DFT results

orthorhombic LaEuPt2Ge4 (lanthanum europium platinum germanide) [Amm2] | r2SCAN meta-GGA | La-site Vzz: 3.75 ×10²¹ V/m² | La-site field-gradient asymmetry parameter: 0.08 | absolute value of the nuclear quadrupole coupling constant of lanthanum: 18.7 MHz | highest nuclear quadrupole resonance frequency of lanthanum: 4.00 MHz | Eu-site Vzz: 4.27 ×10²¹ V/m²
hexagonal Y-Cu compound YCu2 [P6/mmm] | r2SCAN meta-GGA | Y-site Vzz: -3.00 ×10²¹ V/m² | Y-site field-gradient asymmetry parameter: 0.00 | Cu-site Vzz: 5.84 ×10²¹ V/m² | Cu-site field-gradient asymmetry parameter: 0.00 | absolute value of the nuclear quadrupole coupling constant of copper: 31.1 MHz | highest nuclear quadrupole resonance frequency of copper: 15.5 MHz
Sc5Al2Sb [I4/mcm] | r2SCAN meta-GGA | Al-site Vzz: -1.50 ×10²¹ V/m² | Al-site field-gradient asymmetry parameter: 0.62 | absolute value of the nuclear quadrupole coupling constant of aluminum: 5.30 MHz | highest nuclear quadrupole resonance frequency of aluminum: 1.49 MHz | Sb-site Vzz: -8.82 ×10²¹ V/m² | Sb-site field-gradient asymmetry parameter: 0.00
CaPt2AlSn [P4/nmm] | r2SCAN meta-GGA | Ca-site Vzz: 1.48 ×10²¹ V/m² | Ca-site field-gradient asymmetry parameter: 0.00 | absolute value of the nuclear quadrupole coupling constant of calcium: 1.46 MHz | highest nuclear quadrupole resonance frequency of calcium: 0.313 MHz | Al-site Vzz: -0.60 ×10²¹ V/m² | Al-site field-gradient asymmetry parameter: 0.00
orthorhombic La-Zn-Al compound La2Zn5Al [Cmcm] | r2SCAN meta-GGA | Al-site Vzz: 0.51 ×10²¹ V/m² | Al-site field-gradient asymmetry parameter: 0.29 | absolute value of the nuclear quadrupole coupling constant of aluminum: 1.80 MHz | highest nuclear quadrupole resonance frequency of aluminum: 0.531 MHz
cubic Cs-Pd-Hg compound CsPdHg3 [Pm-3m] | r2SCAN meta-GGA | Cs-site Vzz: 0.00 ×10²¹ V/m² | Pd-site Vzz: 0.00 ×10²¹ V/m²
monoclinic Zr2SeS2 [C2/c] | r2SCAN meta-GGA | Zr-site Vzz: 2.36 ×10²¹ V/m² | Zr-site field-gradient asymmetry parameter: 0.92 | absolute value of the nuclear quadrupole coupling constant of zirconium: 10.0 MHz | highest nuclear quadrupole resonance frequency of zirconium: 2.69 MHz | Se-site Vzz: 2.41 ×10²¹ V/m² | Se-site field-gradient asymmetry parameter: 0.01
triclinic C16H16CoN2O4 [P-1] | r²SCAN+rVV10 | Co-site Vzz: -16.4 ×10²¹ V/m² | Co-site field-gradient asymmetry parameter: 0.29 | absolute value of the nuclear quadrupole coupling constant of cobalt: 166 MHz | highest nuclear quadrupole resonance frequency of cobalt: 35.3 MHz
CeHCl2 [P63/mmc] | r²SCAN+rVV10 | H-site Vzz: -0.44 ×10²¹ V/m² | H-site field-gradient asymmetry parameter: 0.00 | absolute value of the nuclear quadrupole coupling constant of hydrogen: 0.030 MHz | highest nuclear quadrupole resonance frequency of hydrogen: 0.023 MHz | Cl-site Vzz: -0.25 ×10²¹ V/m² | Cl-site field-gradient asymmetry parameter: 0.09
tetragonal Sc-Zn-In compound ScZn2In [P4/mmm] | r2SCAN meta-GGA | Sc-site Vzz: -0.43 ×10²¹ V/m² | Sc-site field-gradient asymmetry parameter: 0.00 | absolute value of the nuclear quadrupole coupling constant of scandium: 2.27 MHz | highest nuclear quadrupole resonance frequency of scandium: 0.486 MHz | Zn-site Vzz: 2.66 ×10²¹ V/m² | Zn-site field-gradient asymmetry parameter: 0.05
VGaSn [Pnma] | r2SCAN meta-GGA | V-site Vzz: 2.80 ×10²¹ V/m² | V-site field-gradient asymmetry parameter: 0.32 | absolute value of the nuclear quadrupole coupling constant of vanadium: 3.52 MHz | highest nuclear quadrupole resonance frequency of vanadium: 0.747 MHz | Ga-site Vzz: 12.0 ×10²¹ V/m² | Ga-site field-gradient asymmetry parameter: 0.59
AgAu10Ga2 [Fmmm] | r2SCAN meta-GGA | Ag-site Vzz: 7.67 ×10²¹ V/m² | Ag-site field-gradient asymmetry parameter: 0.35 | Ga-site Vzz: 3.03 ×10²¹ V/m² | Ga-site field-gradient asymmetry parameter: 0.58 | absolute value of the nuclear quadrupole coupling constant of gallium: 12.5 MHz | highest nuclear quadrupole resonance frequency of gallium: 6.61 MHz
monoclinic La-Zn-Sn compound La8Zn2Sn [C2/m] | r2SCAN meta-GGA | Zn-site Vzz: -1.93 ×10²¹ V/m² | Zn-site field-gradient asymmetry parameter: 0.51 | absolute value of the nuclear quadrupole coupling constant of zinc: 5.68 MHz | highest nuclear quadrupole resonance frequency of zinc: 1.63 MHz | Sn-site Vzz: -6.84 ×10²¹ V/m² | Sn-site field-gradient asymmetry parameter: 0.31
rhombohedral KMgP3O9 [R3] | r2SCAN meta-GGA | K-site Vzz: -2.50 ×10²¹ V/m² | K-site field-gradient asymmetry parameter: 0.00 | absolute value of the nuclear quadrupole coupling constant of potassium: 3.64 MHz | highest nuclear quadrupole resonance frequency of potassium: 1.82 MHz | Mg-site Vzz: 0.174 ×10²¹ V/m² | Mg-site field-gradient asymmetry parameter: 0.00
monoclinic Sr-Zn-Sn compound SrZn3Sn2 [C2/m] | r2SCAN meta-GGA | Sr-site Vzz: 1.24 ×10²¹ V/m² | Sr-site field-gradient asymmetry parameter: 0.12 | absolute value of the nuclear quadrupole coupling constant of strontium: 9.17 MHz | highest nuclear quadrupole resonance frequency of strontium: 1.53 MHz
hexagonal SrPt3Si2 (strontium platinum silicide) [P6_3/mmc] | r2SCAN meta-GGA | Sr-site Vzz: -3.00 ×10²¹ V/m² | Sr-site field-gradient asymmetry parameter: 0.00 | absolute value of the nuclear quadrupole coupling constant of strontium: 22.1 MHz | highest nuclear quadrupole resonance frequency of strontium: 3.69 MHz | Si-site Vzz: 3.22 ×10²¹ V/m² | Si-site field-gradient asymmetry parameter: 0.00